According to DFT-PBEsol, rhombohedral MgPb<sub>4</sub>S<sub>5</sub> (R-3m) has a unit cell volume (hexagonal axes) of 721.6 Å³ and a number of formula units Z of 3.

According to r2SCAN+D3, monoclinic NOCl<sub>2</sub> (P2<sub>1</sub>) has a unit cell volume of 350.9 Å³ and a number of formula units Z of 4.

At the DFT-PBEsol level, rhombohedral AlScLa<sub>2</sub>O<sub>6</sub> (R-3) shows a unit cell volume (hexagonal axes, 30 atoms) of 357.1 Å³.

According to DFT-r2SCAN, monoclinic Ge<sub>3</sub>SSe<sub>2</sub> (C2/c) has a unit cell volume (24 atoms) of 512.7 Å³.

According to optB88-vdW, trigonal Mo<sub>2</sub>NbS<sub>3</sub>Se<sub>3</sub> (P3m1) has a unit cell volume (Z = 1) of 182.2 Å³ and a volume per atom of 20.25 Å³.

At the r2SCAN+rVV10 level, orthorhombic Al<sub>2</sub>K<sub>3</sub>Sb<sub>3</sub> (Cmcm) shows a unit cell volume (32 atoms) of 1085 Å³.

According to DFT-r2SCAN, triclinic Mo<sub>2</sub>Sc<sub>2</sub>B<sub>3</sub> (P-1) has a unit cell volume (7 atoms) of 99.32 Å³.

At the r2SCAN+rVV10 level, Ba3LaS4 (P2/c) shows a unit cell volume of 484.6 Å³, a number of formula units Z of 2 and a volume per atom of 30.29 Å³.

According to r2SCAN+U, triclinic Cr<sub>7</sub>P<sub>6</sub>O<sub>24</sub> (P-1) has a unit cell volume (Z = 1) of 404.8 Å³.

At the r2SCAN+SOC level, monoclinic Mo<sub>3</sub>Si<sub>5</sub>Ge (C2) shows a unit cell volume of 244.5 Å³, a number of formula units Z of 2 and a volume per atom of 13.58 Å³.

According to GFN1-xTB (tight binding), Ag has a unit cell volume (4 atoms) of 75.61 Å³.

At the DFT-r2SCAN level, tau-boride Ni<sub>20</sub>Ti<sub>3</sub>B<sub>6</sub> shows a unit cell volume (Z = 4) of 1134 Å³.

According to DFT-r2SCAN, tetragonal Nd<sub>3</sub>Si<sub>6</sub>N<sub>11</sub> (P4bm) has a unit cell volume (Z = 2) of 494.0 Å³.

According to PBE+D3, brunogeierite (Fe<sub>2</sub>GeO<sub>4</sub>) (remark: D3 may have made this false) has a unit cell volume (Z = 8) of 594.2 Å³ and a volume per atom of 10.61 Å³.

According to DFT-r2SCAN, hexagonal Co<sub>3</sub>Fe<sub>2</sub>Dy (P6<sub>3</sub>mc) has a unit cell volume of 166.2 Å³ and a number of atoms in the cell of 12.

According to DFT-r2SCAN, orthorhombic AgSc<sub>3</sub> (Imma) has a unit cell volume of 356.0 Å³ and a number of atoms in the cell of 16.